Computed values

compound; space group; system; method; Sommerfeld parameter γ [mJ/(mol K²)]
cubic Rh₂NiAl (110) surface; Fm-3m, cubic; 10.4 Å thick film; PBEsol+DMFT; 28.372
trigonal Ir₂Ni; P-3m1, trigonal; [11-20] axis strained by +2%, remaining dimensions unchanged; PBEsol+DMFT; 11.010
orthorhombic Cd₂Gd₂NiPtGe₄; C222, orthorhombic; -; PBEsol+DMFT; 6.32
Sr2RuS4; I4/mmm; -; PBEsol+DMFT; 13.916
TaCo2Al; Fm-3m; +1% biaxial strain in the (001) plane; PBEsol+DMFT; 21.144
trigonal Ni₂Zn₂Ge; P-3m1, trigonal; -; PBEsol+DMFT; 5.345
tetragonal Rh₂NiSb; I4/mmm, tetragonal; -; PBEsol+DMFT; 17.704
hexagonal Mo₂GaC; P6₃/mmc, hexagonal; in the Hf₂GaC lattice; PBEsol+DMFT; 8.664
VIn2Ga2; Fmmm; -; PBEsol+DMFT; 14.965
tetragonal NiAu; P4/nmm, tetragonal; -; PBEsol+DMFT; 16.212
trigonal Co₂O; P-31m, trigonal; -; PBEsol+DMFT; 126.72
orthorhombic dicobalt nitride (Co₂N); Pnnm, orthorhombic; shear strain of +3.6% between the [001] and [100] directions; PBEsol+DMFT; 13.578